## glassy HfWBaOx (Hf:W:Ba = 50:27:23)
r2SCAN+rVV10 results
remark: a learned potential made the glass; this method failed its lab check; its conductivities tend to be low
Allen-Feldman thermal conductivity at 300 K: 0.514 W/(m K)
thermal diffusivity at 300 K: 0.246 mm²/s

## glassy Ge–Te–Se (19 at.% Ge, 73 at.% Te and 8 at.% Se)
r2SCAN+rVV10 results
remark: a learned potential made the glass; this method failed its lab check; its conductivities tend to be low
Allen-Feldman thermal conductivity at 300 K: 0.121 W/(m K)
thermal diffusivity at 300 K: 0.106 mm²/s

## glassy LaTiZrSiOx (La:Ti:Zr:Si = 60:25:10:5)
r2SCAN+rVV10 results
remark: a learned potential made the glass; this method failed its lab check; its conductivities tend to be low
Allen-Feldman thermal conductivity at 300 K: 0.764 W/(m K)
thermal diffusivity at 300 K: 0.341 mm²/s

## glassy Ga–Te–S (22 at.% Ga, 53 at.% Te and 25 at.% S)
r2SCAN+rVV10 results
remark: a learned potential made the glass; the alloy has partly unmixed; this method failed its lab check; its conductivities tend to be low
Allen-Feldman thermal conductivity at 300 K: 0.138 W/(m K)
thermal diffusivity at 300 K: 0.109 mm²/s

## amorphous In46Zn35Sn19 oxide
r2SCAN+rVV10 results
remark: a learned potential made the glass; this method failed its lab check; its conductivities tend to be low
Allen-Feldman thermal conductivity at 300 K: 0.803 W/(m K)
thermal diffusivity at 300 K: 0.314 mm²/s

## glassy SiC9 (2.062 g/cc)
r2SCAN+rVV10 results
remark: a learned potential made the glass; this method failed its lab check; its conductivities tend to be low
Allen-Feldman thermal conductivity at 300 K: 1.41 W/(m K)
thermal diffusivity at 300 K: 0.887 mm²/s

## amorphous La64Mg29Si7 oxide
r2SCAN+rVV10 results
remark: a learned potential made the glass; this method failed its lab check; its conductivities tend to be low
Allen-Feldman thermal conductivity at 300 K: 0.777 W/(m K)
thermal diffusivity at 300 K: 0.355 mm²/s